Calculated properties

- Ca6NiN5 [P6_3/mcm, hexagonal]: r2SCAN E above hull 49 meV/atom, cohesive energy (E_coh) 4.27 eV/atom, density ρ 3.05 g cm⁻³
- MgMn2I6 [C2/m, monoclinic]: r²SCAN+U+rVV10 E above hull 0.0 meV/atom, density ρ 4.84 g cm⁻³, formation energy E_f calculated with spin–orbit coupling (SOC) -0.954 eV/atom
- SrIrF6·2H2O [P2_1/c, monoclinic]: r2SCAN E above hull 96 meV/atom, cohesive energy (E_coh) 4.07 eV/atom, density ρ 4.42 g cm⁻³, formation energy E_f calculated with spin–orbit coupling (SOC) -2.002 eV/atom
- CrH2P3O10 [P2_1/c, monoclinic]: r²SCAN+U E above hull 0.0 meV/atom, density ρ 2.78 g cm⁻³